At the r²SCAN level, the (100) surface of Mg3WRh4 (I4/mmm) (8.7 Å film) shows a N(E) within ~0.2 eV of E_F of 0.460 states/eV per atom.
At the HSE06 level, Ta2CrIr (P4/mmm, no. 123) ((001) in-plane biaxial strain of -1.2%) shows a N(E) within ~0.2 eV of E_F of 0.465 states/eV per atom and an average band velocity magnitude at E_F of 4.288 10⁵ m/s.
At the GGA-PBEsol level, BaYMn4P4 (P4/mmm, no. 123) (at p = 6 GPa) shows a N(E) within ~0.2 eV of E_F of 0.746 states/eV per atom, an electron spin polarization in an energy window around E_F of -28.91 %, a maximum local spin moment of 1.312 μB, an E_MAE (easy axis > 0) of 0.086 meV atom⁻¹, a uniaxial magnetocrystalline anisotropy constant K_u (positive for easy axis) of 0.913 MJ/m³ and a local orbital moment on the most magnetic species of 0.013 μB.
According to GGA-PBEsol, TmCo2B2C (I4/mmm, no. 139) has a N(E) within ~0.2 eV of E_F of 1.709 states/eV per atom, an electron spin polarization in an energy window around E_F of -75.90 % and a maximum local spin moment of 1.509 μB.
According to r²SCAN, Fe2Rh5Pt (I4/mmm, no. 139) has a N(E) within ~0.2 eV of E_F of 0.714 states/eV per atom, an electron spin polarization in an energy window around E_F of -0.28 % and a maximum local spin moment of 3.285 μB.
According to GGA-PBEsol, TiNi3 (I4/mmm, no. 139) has a N(E) within ~0.2 eV of E_F of 0.789 states/eV per atom, an average band velocity magnitude at E_F of 2.185 10⁵ m/s and a relative energy vs. the P63/mmc polymorph of 64.68 meV atom⁻¹.
According to r²SCAN, the (110) facet of Li4IrO5 (I4/m, no. 87) (9.4 Å slab) has a N(E) within ~0.2 eV of E_F of 0.529 states/eV per atom.
According to LDA, VCoGe (P63/mmc, no. 194) (remark: doubtful: the average over energy may be far from the value at the Fermi level itself, and can even change the other way) has a N(E) within ~0.2 eV of E_F of 0.992 states/eV per atom.